Calculated properties

| Compound | Space group | Theory | Remark | Result |
|---|---|---|---|---|
| C10H10Au2Cl2N2Se2 | P-1 | r²SCAN+D3(BJ) | - | volume of the conventional unit cell 755.4 Å³; number of formula units Z 2 |
| orthorhombic Fe₂CoAl | Immm, No. 71 | r²SCAN | - | volume of the conventional unit cell 94.88 Å³; number of formula units Z 2; volume per atom 11.86 Å³ |
| tetragonal Sr₂TiSnO₆ | P4/mmm, No. 123 | rigid-ion Morse (force field) | - | volume of the conventional unit cell (Z = 1) 127.8 Å³; volume per atom 12.78 Å³ |
| monoclinic Cs₂Na₃LiBiAs | Pm, No. 6 | HSE | - | volume of the conventional unit cell (8 atoms) 287.2 Å³ |
| TiN (titanium nitride) | - | PET-OMat-S (machine-learned potential) | - | volume of the conventional unit cell 76.99 Å³; number of formula units Z 4 |
| monoclinic Fe₂Co₄Ni | C2/m, No. 12 | GGA-PBEsol | - | volume of the conventional unit cell (Z = 2) 149.3 Å³ |
| orthorhombic WMoRu₂Co₄ | Amm2, No. 38 | BLYP | - | volume of the conventional unit cell 206.6 Å³; number of atoms in the cell 16 |
| tetragonal WCu₂ | I4/mmm, No. 139 | PET-OMat-S (machine-learned potential) | - | volume of the conventional unit cell 79.88 Å³; number of atoms in the cell 6 |
| monoclinic BaLaMnSnO₆ | Cm, No. 8 | r²SCAN+U | - | volume of the conventional unit cell 266.2 Å³; number of atoms in the cell 20 |
| monoclinic Mo₆C₅ | C2/m, No. 12 | SevenNet-0 (machine-learned potential) | - | volume of the conventional unit cell 249.5 Å³; number of atoms in the cell 22 |
| orthorhombic Li₂HOI | Pnma, No. 62 | r²SCAN | - | volume of the conventional unit cell 382.6 Å³; number of atoms in the cell 20 |
| ZrS2 | Pca21 | rMS-RPBEl | - | volume of the conventional unit cell (Z = 4) 245.6 Å³ |
| orthorhombic NaLa₂Pd₃ | Cmcm, No. 63 | r²SCAN | - | volume of the conventional unit cell (24 atoms) 594.7 Å³; volume per atom 24.78 Å³ |
| orthorhombic WVO₄ | Cmmm, No. 65 | CHGNet 0.3.0 (machine-learned potential) | doubtful: it relaxed to a cell whose proportions differ from the given one's by over 8% | volume of the conventional unit cell 137.6 Å³; number of formula units Z 2; volume per atom 11.47 Å³ |
| tetragonal CsLiBr₂ | P4/nmm, No. 129 | r²SCAN | - | volume of the conventional unit cell (8 atoms) 267.5 Å³ |
| monoclinic KCr₃O₈ | C2/m, No. 12 | r²SCAN+U | - | volume of the conventional unit cell (24 atoms) 355.4 Å³ |